Crystal  Symmetry  System  Theory  Result
intermetallic PtPb2  Fm-3m, no. 225  -  rMS-RPBEl  density of states within about 0.2 eV of the Fermi level 0.468 states/eV per atom; mean Fermi velocity 8.916 10⁵ m/s
intermetallic Nb5Mo3  P4/mmm, no. 123  -2.4% [001] uniaxial strain  SOGGA  density of states within about 0.2 eV of the Fermi level 0.768 states/eV per atom; energy relative to the unstrained cell 9.824 meV/atom; uniaxial stress, positive in tension -7.768 GPa
Nb2Pd4InGa  Pmmm  +2.25% shear strain between [001] and [100]  DFT-PBEsol  density of states within about 0.2 eV of the Fermi level 0.639 states/eV per atom; energy relative to the unstrained cell 2.353 meV/atom; shear stress 2.127 GPa
TaMoC2  P-6m2  +4.5% shear strain between [0001] and [11-20]  LAK  density of states within about 0.2 eV of the Fermi level 0.493 states/eV per atom; mean Fermi velocity 3.759 10⁵ m/s